Computed values

Q: What does r²SCAN give for W₂C (tungsten hemicarbide) (P3̄1m) (at a temperature of 600 K)?
A: The upper cut-off frequency enclosing 50% of the integrated spectral thermal conductivity κ(ω) is 85 1/cm and the upper cut-off frequency enclosing 90% of the integrated spectral thermal conductivity κ(ω) is 158 1/cm.

Q: What does r²SCAN give for B11 TiCu (at a temperature of 300 K)?
A: The upper cut-off frequency enclosing 50% of the integrated spectral thermal conductivity κ(ω) is 95 1/cm and the upper cut-off frequency enclosing 90% of the integrated spectral thermal conductivity κ(ω) is 195 1/cm.

Task: estimate the r2SCAN+U result for CuNi2TeO6 (P1) (at 300 K).
Answer: upper cut-off frequency enclosing 50% of the integrated spectral thermal conductivity κ(ω) 67 1/cm and upper cut-off frequency enclosing 90% of the integrated spectral thermal conductivity κ(ω) 137 1/cm

Task: estimate the r²SCAN result for Cu₆WSiS₈ (P6₃mc) (at a temperature of 300 K).
Answer: upper cut-off frequency enclosing 50% of the integrated spectral thermal conductivity κ(ω) 35 1/cm and upper cut-off frequency enclosing 90% of the integrated spectral thermal conductivity κ(ω) 52 1/cm

Task: estimate the r2SCAN+rVV10 result for TlHoTe₂ (R3̄m) (at a temperature of 300 K).
Answer: upper cut-off frequency enclosing 50% of the integrated spectral thermal conductivity κ(ω) 29 1/cm and upper cut-off frequency enclosing 90% of the integrated spectral thermal conductivity κ(ω) 103 1/cm

Q: What does r2SCAN+rVV10 give for ordered Cd₀.₅Zn₀.₅Te (I4̄2d) (at a temperature of 300 K)?
A: The upper cut-off frequency enclosing 50% of the integrated spectral thermal conductivity κ(ω) is 25 1/cm and the upper cut-off frequency enclosing 90% of the integrated spectral thermal conductivity κ(ω) is 68 1/cm.

Q: What does r2SCAN+rVV10 give for P₂Se (P2₁/m) (at a temperature of 300 K)?
A: The upper cut-off frequency enclosing 50% of the integrated spectral thermal conductivity κ(ω) is 63 1/cm and the upper cut-off frequency enclosing 90% of the integrated spectral thermal conductivity κ(ω) is 195 1/cm.

Q: What does r²SCAN give for HP3-silicon(IV) sulfide (at a temperature of 300 K)?
A: The upper cut-off frequency enclosing 50% of the integrated spectral thermal conductivity κ(ω) is 78 1/cm and the upper cut-off frequency enclosing 90% of the integrated spectral thermal conductivity κ(ω) is 186 1/cm.

Q: What does r²SCAN give for high-temperature clinoenstatite (MgSiO3) (C2/c) (at 600 K)?
A: The upper cut-off frequency enclosing 50% of the integrated spectral thermal conductivity κ(ω) is 98 1/cm and the upper cut-off frequency enclosing 90% of the integrated spectral thermal conductivity κ(ω) is 419 1/cm.

Q: What does r2SCAN+U give for CuNiP₂O₇ (C2) (at a temperature of 300 K)?
A: The upper cut-off frequency enclosing 90% of the integrated spectral thermal conductivity κ(ω) is 379 1/cm.

Q: What does r²SCAN give for NaTbO2 (I41/amd) (at 600 K)?
A: The upper cut-off frequency enclosing 50% of the integrated spectral thermal conductivity κ(ω) is 47 1/cm and the upper cut-off frequency enclosing 90% of the integrated spectral thermal conductivity κ(ω) is 258 1/cm.

Task: estimate the r²SCAN result for Sc₂SeS₂ (Immm) (at a temperature of 300 K).
Answer: upper cut-off frequency enclosing 50% of the integrated spectral thermal conductivity κ(ω) 67 1/cm and upper cut-off frequency enclosing 90% of the integrated spectral thermal conductivity κ(ω) 180 1/cm